At the EAM (force field) level, WPdPt (#63) (under biaxial strain of +1.2% in the (100) plane) shows a minimum optical phonon frequency ω$_{min}$ at the Γ point (imaginary modes negative) of 36.21 cm^-1.
According to PBEsol, K3Zn2F7 (I4/mmm) (+2.4% biaxial strain in the (100) plane, other dimensions held) has a minimum optical phonon frequency ω$_{min}$ at the Γ point (imaginary modes negative) of 61.36 cm^-1, a mean high-frequency relative permittivity of 2.267 and a long-wavelength refractive index n$_∞$ averaged over polarisation directions of 1.506.
At the PBEsol level, Ti6PdCu (Pm-3) shows a minimum optical phonon frequency ω$_{min}$ at the Γ point (imaginary modes negative) of 143.0 cm^-1.
At the MACE-MPA-0 (machine-learned potential) level, CrMoC$_2$ (#187) shows a minimum optical phonon frequency ω$_{min}$ at the Γ point (imaginary modes negative) of 184.2 cm^-1.
According to PBEsol, In$_2$Ga$_2$P$_3$Sb (#35) has a minimum optical phonon frequency ω$_{min}$ at the Γ point (imaginary modes negative) of 55.32 cm^-1, a mean κ$_{lat}$ (T = 300 K) of 18.11 W/(m·K) and an average lattice thermal conductivity of the isotopically pure crystal at 300 K of 18.37 W/(m·K).
According to PET-OMAD-S (machine-learned potential), LaPtP (#187) has a minimum optical phonon frequency ω$_{min}$ at the Γ point (imaginary modes negative) of 93.12 cm^-1.
According to HSE06, LaPdAg$_2$ (#160) (with the lattice vectors of LaPdCu$_2$) has a minimum optical phonon frequency ω$_{min}$ at the Γ point (imaginary modes negative) of 85.40 cm^-1.
According to r²SCAN+D3(BJ), Hf$_2$PtS$_4$Se$_2$ (#156) (remark: doubtful) has a minimum optical phonon frequency ω$_{min}$ at the Γ point (imaginary modes negative) of 20.35 cm^-1.